With r2SCAN, we obtain for In17Mo4S32 (space group R3m) (remark: the magnetic order is undecided) a net magnetic moment of 1.00 μB per formula unit.
With PBEsol, we obtain for AlB2-type TaB2 (space group P6/mmm) a net magnetic moment of 0.00 μB per formula unit.
With r2SCAN, we obtain for orthorhombic LaCoRu (space group #74) a net magnetic moment of 2.0 μB per formula unit.
With r²SCAN+U, we obtain for tetragonal MnFeI2F2 (space group #98) a net magnetic moment of 0.00 μB per formula unit.